## TiPdGe (F-43m)
rSCAN results
lowest ω_opt(Γ) (< 0 if imaginary): 204.6 cm^-1

## C10H22Cl2CuN2O8S2 (P-1, #2)
r2SCAN+rVV10 results
N-site Vzz: -5.79 ×10²¹ V/m²
N quadrupolar asymmetry parameter ηQ: 0.27
unsigned quadrupole coupling constant (QCC) of N: 2.86 MHz
N NQR frequency ν_NQR (highest line): 2.34 MHz
Cu-site Vzz: -3.14 ×10²¹ V/m²
Cu quadrupolar asymmetry parameter ηQ: 0.16

## Al2AgCuO4 (P-6m2, #187), (1,1) superlattice
r2SCAN meta-GGA results
density: 5.746 g/cc
mean distance to the closest neighbouring atom: 1.918 angstrom
lattice parameter a: 2.863 angstrom
c-axis lattice parameter: 11.78 angstrom
mean interatomic distance between silver and its 2 nearest neighbouring atoms: 2.111 angstrom
mean interatomic distance between copper and its 2 nearest neighbouring atoms: 1.865 angstrom

## Bi2LuNaO6 (R3, #146)
r2SCAN meta-GGA results
density: 8.064 g/cc
mean distance to the closest neighbouring atom: 2.177 angstrom
lattice parameter a: 5.719 angstrom
c-axis lattice parameter: 15.53 angstrom
average distance from the Lu site to its 6 nearest neighbors: 2.230 angstrom

## AgCuIn2Te4 (I-4)
r2SCAN with spin–orbit coupling results
VB split-off energy: 0.56 eV
spin splitting of the valence band: 0.00 meV
linear-in-k valence-band spin-splitting parameter: 0.07 eV Å
energy separation of the spin-split conduction bands: 0.00 meV
spin-splitting strength α in the conduction band: 0.13 eV Å

## FeSr2GeN (P21/m, #11)
r2SCAN meta-GGA results
volume: 23.0 Å³ per atom

## FrCoVF6 (C2/m)
r2SCAN+U shifted to the HSE06 gap results
refractive index nc at 589 nm: 1.54
refractive index along a* (λ = 589 nm): 1.56
RI at 589 nm (along b): 1.57

## Pa2IBr8 (C2/m, #12)
r2SCAN+rVV10 results
μ_Pa: 0.47 μ_B

## wurtsalt ZrZnN2
strained cells' stresses (r2SCAN) results
longitudinal modulus CL as entered in AMSET: 312 GPa

## RaN (C2/m)
HSE06 hybrid DFT results
largest unsigned sphere-projected magnetic moment among nitrogen sites: 0.25 μ_B

## PtMnSbO6 (Pc, #7)
r2SCAN+U shifted to the HSE06 gap results
RI (long-wavelength limit): 2.54
ε∞: 6.43
real part of the complex refractive index at 589 nm: 3.07
long-wavelength birefringence: 0.142
Δn at 589 nm: 0.491
direct-transition absorption onset at α = 1 × 10⁴ cm⁻¹: 1.96 eV

## La4Ni2N (C2/m)
r2SCAN meta-GGA results
free-carrier plasma energy without interband screening: 2.51 eV
lowest principal unscreened plasma frequency: 2.26 eV
lowest plasmon energy ħω_pl: 11.28 eV
solar absorptance at zero transmittance: 45 %
visible light transmittance of a 10 nm film: 28 %
spectral width of the hyperbolic regime: 0.00 eV